Simulation summary

YMn2SnSi (I4mm), +1% uniaxial strain along [110]; GGA-PBEsol; mean transverse strain -0.238 %
MgCdZnO3 (P-3m1, trigonal), uniaxial strain ε = -3% along [0001]; r²SCAN; mean transverse strain 0.891 %